a PbBi2Te4/WSi2N4 van der Waals heterostructure was studied in r2SCAN+rVV10, where its interfacial binding energy (E_b) equals 16.17 meV/Å², its vertical distance between the layers equals 3.534 Å and its interface dipole equals 0.147 eV. HfS3 on MoSTe was studied in r2SCAN+rVV10 (remark: unreliable, as it has next to no gap), where its interfacial binding energy (E_b) equals 18.03 meV/Å², its vertical distance between the layers equals 3.639 Å and its interface dipole equals 0.284 eV.